DFT results

tetragonal Ba3MgAg2 (space group P4/mmm) by r²SCAN (remark: metallic, and in good metals electrons carry most of the heat) -> bulk-to-shear modulus ratio 1.88, speed of longitudinal sound waves 2.76 km/s, transverse speed of sound 1.54 km/s, average speed of sound 1.71 km/s, Debye temperature θ_D 154 K, lower limit of lattice thermal conductivity 0.29 W m⁻¹ K⁻¹
hexagonal Pd6Zn2Si (space group P-62m) by r²SCAN (remark: metallic, and in good metals electrons carry most of the heat) -> bulk-to-shear modulus ratio 5.06, speed of longitudinal sound waves 4.48 km/s, transverse speed of sound 1.77 km/s, average speed of sound 2.01 km/s, Debye temperature θ_D 246 K, lower limit of lattice thermal conductivity 0.76 W m⁻¹ K⁻¹